First-principles data

Within r2SCAN+U, CuMgMn3O8 in Cm is found to have an incompressibility of 133 GPa.

Sc2GaP in Cmcm was studied in r2SCAN meta-GGA, where its Im ε_inter at ħω = 0.5 eV equals 13, its Im ε_inter at ħω = 0.75 eV equals 6.9, its Im ε_inter at ħω = 1 eV equals 9.8, its Im ε_inter at ħω = 1.25 eV equals 12, its Im ε_inter at ħω = 1.5 eV equals 12 and its Im ε_inter at ħω = 2 eV equals 19.